Simulation summary

At the TM level, the point defect Ga<sub>Zn</sub><sup>0</sup> (site 2 of 2) in Ga1 Ir4 Mg1 Zn2 in P4/mmm (32-atom supercell, referenced to the pure elements) (remark: doubtful: it includes the strain energy of another functional's geometry) shows a ΔE<sub>f</sub> of -1.11 eV. At the r2SCAN level, the point defect Os<sub>i</sub><sup>0</sup> in O3 Os1 Pb1 in I4<sub>1</sub>/amd (40-atom supercell, referenced to the pure elements) shows a ΔE<sub>f</sub> of 4.28 eV. At the r2SCAN+U level, the point defect V<sub>O</sub><sup>0</sup> in Cr1 Ge1 Li1 O4 in P4<sub>1</sub>22 (O-rich growth conditions) shows a ΔE<sub>f</sub> of 4.33 eV. According to r2SCAN+D3(BJ)-ATM, the point defect Cu<sub>i</sub><sup>0</sup> in S6 Se2 Sn3 V1 in Cm (24-atom supercell, referenced to the pure elements) (remark: doubtful: it includes the strain energy of another functional's geometry) has a ΔE<sub>f</sub> of -1.25 eV. According to r2SCAN, the point defect V<sub>Ga</sub><sup>0</sup> in ordered Cs<sub>2</sub>Li<sub>2</sub>CuGaSe<sub>2.5</sub>S<sub>1.5</sub> in P2 (Ga-rich growth conditions) has a ΔE<sub>f</sub> of 2.54 eV. According to PET-OMat-S+D3(BJ) (machine-learned potential), the point defect V<sub>Te</sub><sup>0</sup> (site 6 of 8) in Be1 Cd2 Te8 Zn5 in R3m (48-atom supercell, referenced to the pure elements) has a ΔE<sub>f</sub> of 3.40 eV. According to r2SCAN+SOC, the point defect V<sub>Sn</sub><sup>0</sup> (next to 6 S) in a sheet of Pt1 S5 Se1 Sn2 (27-atom supercell, referenced to the pure elements) (remark: doubtful: it includes the strain energy of another functional's geometry) has a ΔE<sub>f</sub> of 5.12 eV. At the SevenNet-0 (machine-learned potential) level, the point defect Se<sub>Te</sub><sup>0</sup> (site 5 of 6) in ordered Mg<sub>0.125</sub>Zn<sub>0.875</sub>Se<sub>0.25</sub>Te<sub>0.75</sub> in P1 (32-atom supercell, referenced to the pure elements) shows a ΔE<sub>f</sub> of -0.52 eV.